Calculated properties

Sr₂Fe₂(PO₄)₃F₂ (space group #2) | r2SCAN+U | separation of the two highest valence bands in the VBM spin channel: 0.00 eV
SiHBr (space group #11) | rev-vdW-DF2 | magnetic moment per atom: 0.0 μB/atom
MgCN₂ (space group #166) | AMSET without the carriers' screening of phonons (r2SCAN's bands fitted to HSE06's, with spin-orbit coupling) | electron mobility at 600 K (AMSET): 5 cm²/Vs | n-type PF_max at 600 K calculated with AMSET: 5.2 μW/(cm K²) | AMSET-predicted Seebeck coefficient α at 600 K for 10¹⁹ cm⁻³ electron doping: -442 μV/K | peak n-type ZT at 600 K with an assumed lattice thermal conductivity: 0.24 | AMSET-calculated n-type mobility at 600 K along the axis with the second-highest mobility: 4 cm²/Vs | polar optical phonon scattering rate of electrons in the pure crystal at 600 K: 396.7 per ps
YMnIrGe₂ (space group #119) | r2SCAN meta-GGA | K_0: 131 GPa
ordered Mg₀.₅Zn₀.₅Se (space group #122) | r2SCAN+rVV10 | Mg root mean square displacement (1D RMSD) at 298 K: 0.119 angstrom | Zn root mean square displacement (1D RMSD) at 298 K: 0.118 angstrom | Se root mean square displacement (1D RMSD) at 298 K: 0.106 angstrom
BaSrLaTaO6 (space group Cm) | DFT (PBEsol) | atomic volume: 15 Å^3/atom
Ga₃Ge₂ (space group #166) | r2SCAN meta-GGA | mass density: 5.33 g/cc | energy relative to competing phases: 49 meV atom⁻¹ | cohesive energy (E_coh): 3.21 eV/atom | total density of states (TDOS) at E_F: 0.16 per eV per atom
Y2Co3Ru3Ni4 (space group P6/mmm), 1 + 1 superlattice | PET-OMat-S (machine-learned potential) | K_0: 152 GPa
YRh₂B₂C (space group #139), pressure: 5 GPa | DFT (PBEsol) (remark: without LO-TO splitting) | ω_max(Γ): 1322 1/cm
LaYAu₃ (space group #63) | r2SCAN meta-GGA | elastic constant C44: 17.2 GPa | elastic constant C55: 30.4 GPa | elastic constant C66: 12.2 GPa
Zr₄Cu₃P₈ (space group #115) | r2SCAN meta-GGA | unscreened plasma frequency: 4.50 eV | Fermi velocity v_F (rms): 6.86 ×10⁵ m/s | figure of merit ρ_0λ: 17.7 ×10⁻¹⁶ Ω m² | ω_p,min: 1.84 eV | max. plasma freq.: 5.36 eV | ρ × λ (best axis): 12.4 ×10⁻¹⁶ Ω m²
ordered In₀.₇₅Al₀.₂₅Sb (space group #6) | r2SCAN meta-GGA | min. optical phonon freq. at Γ (imag. as negative): 33.42 1/cm
Ba₅Nb₃O₁₃ (space group #176) | r2SCAN meta-GGA | max. atomic moment: 0.92 Bohr magnetons | magnetization: 0.00 T | energy of the lowest non-ferromagnetic order relative to the ferromagnetic state: -4 meV per magnetic atom
Sb₂SeSTe (space group #9) | DFT-LDA (remark: doubtful: it relaxed to a cell whose proportions differ from the given one's by over 8%) | min. optical phonon freq. at Γ (imag. as negative): 46.85 1/cm
Sc₂Ti₄Zn₃N₃ (space group #15) | r2SCAN meta-GGA | unscreened plasma frequency: 2.53 eV | Fermi velocity v_F (rms): 3.07 ×10⁵ m/s | figure of merit ρ_0λ: 25.9 ×10⁻¹⁶ Ω m² | ω_p,min: 1.46 eV | max. plasma freq.: 2.96 eV | ρ × λ (best axis): 19.1 ×10⁻¹⁶ Ω m²
FrCeZnTe3 (space group Cmcm) | r2SCAN+rVV10 | effective mass of electrons: 17.00 m₀
α-V₃S(101) on top of fcc Rh(111), coincidence cell 2 | r2SCAN+rVV10 | ideal work of separation (W_sep): 4.68 J/m2 | shortest film–substrate distance: 2.17 angstrom | CPD: -1.03 eV
Au₂Ga deposited on Cd₂SeTe(001) | r2SCAN with HSE06 band edges (remark: this method failed its lab check) | electron Schottky barrier: 0.24 eV | hole Schottky barrier: 0.86 eV
Fe₅Pt₄Pd (space group #47) | r2SCAN meta-GGA | magnetic moment per atom: 1.8 μB/atom
Sc4GaO (space group Cmcm) | r2SCAN meta-GGA | atomic volume: 18 Å^3/atom
ordered CaMg₀.₅Zn₁.₅Al₂ (space group #115) | r2SCAN meta-GGA | optical reflectivity R at 450 nm: 58 % | optical reflectivity R at 550 nm: 58 % | optical reflectivity R at 633 nm: 60 % | optical reflectivity R at 650 nm: 60 %
half-Heusler ScPdSb (space group F-43m), (100) surface, ending in half a plane of Pd over ScSb | r2SCAN meta-GGA | surface formation energy: 1.3 J/m2
YNi₆Si₄ (space group #187) | r2SCAN meta-GGA | calculated bandgap: 0.0 eV
B₂S₂O₉ (space group #5), T/K = 300 | r2SCAN+rVV10 | median phonon mean free path for heat conduction: 20 nm | median group velocity v_g of the heat carriers: 3.4 km/s | median lifetime of the phonons responsible for heat conduction: 5.6 ps